Simulation summary

We ran r²SCAN on Th<sub>2</sub>C<sub>2</sub>Sb (C2/c) and found that its unit cell volume (20 atoms) is 445.8 Å³.